At the r2SCAN+rVV10 level, monoclinic La6As2PSe3 (C2/m, monoclinic) shows a colour CIELAB (L*) of 56, a colour CIELAB (a*) of -10, a colour CIELAB (b*) of -7 and a colour CIELAB (C*) of 12. According to DFT-r2SCAN, orthorhombic SrMg5Zn3 intermetallic (Cmcm, orthorhombic) has a colour CIELAB (L*) of 88, a colour CIELAB (a*) of 2, a colour CIELAB (b*) of 1 and a colour CIELAB (C*) of 2. At the DFT-r2SCAN level, Hf3Pt12In (P4/mmm) shows a colour CIELAB (L*) of 81, a colour CIELAB (a*) of 5, a colour CIELAB (b*) of -1 and a colour CIELAB (C*) of 5. At the DFT-r2SCAN level, tetragonal PtCuAg2 intermetallic (P4mm, tetragonal) shows a colour CIELAB (L*) of 84, a colour CIELAB (a*) of -1, a colour CIELAB (b*) of 5 and a colour CIELAB (C*) of 6.